With r2SCAN, we obtain for Cd_Cu in Cu2MgGeTe4 (space group I-42m, no. 121) (1-in-8 replacement) a unit-cell parameter a of 6.218 Å, a unit-cell edge length c of 12.12 Å, an average distance from the dopant site to its 4 nearest neighbors of 2.810 Å and a lattice volume change on a per-atom basis of 2.926 %.